DFT results

[r²SCAN] Y3Mg2Ir2PtZn (space group Amm2): second-order elastic constant C44 = 37.7 GPa, second-order elastic constant C55 = 48.5 GPa, second-order elastic constant C66 = 47.8 GPa